[r2SCAN with HSE06 band edges] ilmenite-type LiNbO3 (R-3), C on O's site: emission width at 300 K (hole capture at charge -2) = 0.69 eV
[r2SCAN meta-GGA] BaRh2Si2 (P21/c): net moment = 0.00 μB per atom
[SCAN+rVV10] (110) RuIr4 surface (I4/m), slab thickness = 17.1 Å: work function = 5.16 eV
[r2SCAN+rVV10] (31-1) Nb3Mo7 surface (C2/m): work function = 4.00 eV
[r2SCAN meta-GGA] β-Ga2O3 (C2/m), Cl on O's site next to S on O's site (remark: Cl_O–S_O(+5) may not be converged): transition level above valence band (+5/+3) = 0.03 eV
[r2SCAN meta-GGA] Cs2PdF6 (Fm-3m): highest polar longitudinal frequency = 615 cm-1
[r2SCAN meta-GGA] NbCo (Pm-3m), transition: Curie: energy of disordered spins above the order = 70 meV per spin, share of their size that disordered spins keep = 101 %, change of pressure as the spins disorder = 0.6 GPa
[r2SCAN meta-GGA] Ca2SeS (P4/mmm): highest phonon frequency = 312 cm-1, highest longitudinal phonon frequency at gamma = 312 cm-1, mean phonon frequency = 174 cm-1, Debye temperature of the mean phonon frequency = 333 K, widest phonon gap = 0 cm-1, zero point energy = 32.3 meV/atom
[rev-vdW-DF2] SnPtS4 (P-3m1): energy of formation = -0.48 eV per atom
[r2SCAN meta-GGA] Sc2Ni2Al (Immm): mean Bader charge (Sc) = 1.50 e, mean Bader charge (Ni) = -1.85 e, mean Bader charge (Al) = 0.70 e
[r2SCAN with spin–orbit coupling] NaErS2 (R-3m), mobile electrons: Seebeck coefficient at 300 K (doping 1e+18 per cm³) = -535 μV/K, Seebeck coefficient at 300 K (doping 1e+19 per cm³) = -338 μV/K, Seebeck coefficient at 300 K (doping 1e+20 per cm³) = -156 μV/K, Seebeck coefficient at 300 K (doping 1e+21 per cm³) = -43 μV/K
[r2SCAN meta-GGA] Ca4AgAuN (Cmcm): volume = 24.6 Å³ per atom